Simulation summary

At the r²SCAN level, InSnF5 (space group Immm) shows an average Bader volume per In atom of 11.2 Å³, an average Bader volume per Sn atom of 21.2 Å³ and an average Bader volume per F atom of 17.4 Å³.
At the r2SCAN+rVV10 with HSE06 band edges level, platinum (111) (Fm-3m) on a cadmium sulfide (111)A (F-43m) substrate (remark: this method failed a lab check: a barrier's change between two metals on one substrate) shows a barrier height ΦBn of 1.16 eV and a barrier height ΦBp of 0.945 eV. In the lab, Pt on CdS shows a Schottky barrier for electrons of 1.1 eV (300 K, n-type, chemically prepared surface, photoelectric).